hybrid DFT (HSE06) gives CdPbF6 (R-3) (remark: doubtful: it relaxed to a cell whose proportions differ from the given one's by over 8%) a cell volume (hexagonal axes) of 426.6 Å³ and a number of atoms in the cell of 24.

EAM (force field) gives AuAg (P4/mmm) a conventional cell volume (Z = 1) of 33.50 Å³ and a volume per atom of 16.75 Å³.

rVV10 predicts that NbCdI4 (C2/m) has a unit-cell volume (12 atoms) of 416.5 Å³.

DFT (PBE) gives BaSrHf2S6 (P-6m2) a unit cell volume of 250.8 Å³ and a number of formula units Z of 1.

vdW-DF3-opt2 predicts that A15 V3Ir (Pm-3n) has a unit cell volume (Z = 2) of 107.2 Å³.

DFT (r2SCAN) gives TiAu4Zn3 (Cmmm) a cell volume of 256.2 Å³, a number of formula units Z of 2 and a volume per atom of 16.01 Å³.

MACE-MPA-0 (machine-learned potential) gives TiTaIr2Co4 (Pmm2) a volume of the unit cell (8 atoms) of 103.6 Å³.

PBEsol+D3(BJ) gives Mg2HgZnTe4 (P3m1) a cell volume of 248.7 Å³, a number of formula units Z of 1 and a volume per atom of 31.08 Å³.

DFT (PBE) predicts that L12 ScIn3 has a volume of the unit cell (4 atoms) of 93.32 Å³.

MACE-MPA-0 (machine-learned potential) gives Sr2SnPbO6 (P4/mmm) a volume of the unit cell (10 atoms) of 148.5 Å³.

r2SCAN+rVV10 gives Li2MnAgB4 (P-6m2) a unit-cell volume of 81.76 Å³ and a number of atoms in the cell of 8.

hybrid DFT (HSE06) predicts that Ti5Ge3 (P6_3/mcm) has a unit-cell volume of 254.2 Å³ and a number of formula units Z of 2.

DFT (r2SCAN) predicts that LaIrF6 (P-31c) has a volume of the conventional unit cell of 252.8 Å³ and a number of formula units Z of 2.

DFT (PBEsol) predicts that Au4InSb (F-43m) has a volume of the conventional unit cell of 484.2 Å³ and a number of formula units Z of 4.

LAK predicts that NdB4 (P4/mbm) has a volume of the conventional unit cell of 218.6 Å³ and a number of atoms in the cell of 20.

DFT (r2SCAN) gives BiInSb2Te6 (Imm2) a unit cell volume (Z = 2) of 649.0 Å³.